TiV15O24 (P1), (011) surface
functional: r²SCAN+U
H adsorption energy at an anion site: -0.07 eV

Sr2Ca3V3O13 (strontium calcium vanadium oxide) (P63/m), (0001) facet, on: anion
functional: r²SCAN+U
H adsorption energy at an anion site: -2.82 eV